Calculated properties

## tetragonal CrGeO₄ (No. 109), temperature: 900
Boltzmann equation in r2SCAN results
mean fractional phonon linewidth at T = 900 K from r²SCAN Boltzmann transport calculations: 3.71 %
Wigner coherence term as a fraction of the total lattice thermal conductivity at 900 K (r2SCAN, Boltzmann transport): 11.49 %